First-principles data

Sc₆C₂PSe₃ (C2/m) by r²SCAN => convex hull distance ΔE_hull 16 meV atom⁻¹, cohesive energy Ec 5.73 eV/atom, DOS at the Fermi level 0.20 per eV per atom, band value of the electronic specific heat coefficient 5.8 mJ/(mol K²), density ρ 4.46 g/cc
YZr₂Co₉ (R3m) by r²SCAN => convex hull distance ΔE_hull 79 meV atom⁻¹, cohesive energy Ec 4.95 eV/atom, DOS at the Fermi level 1.08 per eV per atom, band value of the electronic specific heat coefficient 30.6 mJ/(mol K²), density ρ 8.08 g/cc